r2SCAN+D3(BJ) gives Nb3Mo2Ru5 in P4/mmm a volume of the conventional unit cell of 151.5 Å³ and a number of atoms in the cell of 10. PET-OMAD-S (machine-learned potential) gives Pb4Ge2TeSe5 in C2/m, No. 12 a unit-cell volume of 642.6 Å³, a number of formula units Z of 2 and a volume per atom of 26.77 Å³.